First-principles data

cubic CrTe2 (space group #205) / DFT-LDA (remark: other calculations of this phase find no net moment) / magnetic moment per formula unit 2.68 μB
rhombohedral Y2CI2 (space group #166) / r2SCAN+rVV10 / magnetic moment 0.00 μB/formula unit
V2CdBr6 (space group C2/m) / r2SCAN+D3(BJ) (remark: another spin order may be lower) / total magnetic moment per formula unit 6.00 μB
Zr6CoSb2 (space group P-62m) / DFT (r2SCAN) / magnetic moment 0.00 μB/formula unit